[r2SCAN+rVV10] C₁₅H₁₇CuN₅O (P2₁, monoclinic): calculated band gap = 1.38 eV
[HLE16] C₆N₆O₃ (P2₁, monoclinic), at a pressure of 4 GPa: calculated band gap = 2.68 eV
[r²SCAN] Cu6ZnFe2Sn3S12 (I-4): calculated band gap = 0.25 eV
[r2SCAN+rVV10] Cs₃Ho₂TmTe₆ (C2/m, monoclinic) (remark: 4f levels left out): calculated band gap = 1.52 eV
[rVV10] Sn₄PtS₈Se₂ (Cm, monoclinic): calculated band gap = 0.77 eV
[r²SCAN] zinc-blende CdSe: calculated band gap = 1.02 eV [expt.: band gap = 1.7 eV (zincblende, 300 K)]
[HSE] Sc₅SbBi₄ (Immm, orthorhombic): calculated band gap = 0.00 eV
[HSE] SiN2 (Pa-3): calculated band gap = 6.76 eV
[HSE] Fr₃UF₇ (Cm, monoclinic): calculated band gap = 3.65 eV
[r2SCAN+U] NaMn(AsO₄)(CO₃) (P2₁, monoclinic): calculated band gap = 2.36 eV
[PBEsol+U] Ba₃PbO₅ (P-43m, cubic): calculated band gap = 0.78 eV
[r2SCAN+rVV10] Cs₂NaGaP₂ (Ibam, orthorhombic): calculated band gap = 1.68 eV
[HSE] Cu₃NiCr₈Se₁₆ (R3m, rhombohedral): calculated band gap = 0.00 eV
[r²SCAN] BaC₂O₄·H₂O (C2/m, monoclinic): calculated band gap = 3.58 eV
[GGA-PBEsol] Pb₂Si₄CGe₅ (R3, rhombohedral): calculated band gap = 0.00 eV
[MVS] In₂Ga₂NSb₃ (P3m1, trigonal), shear strain of +1.2% between the [11-20] and [0001] directions: calculated band gap = 0.00 eV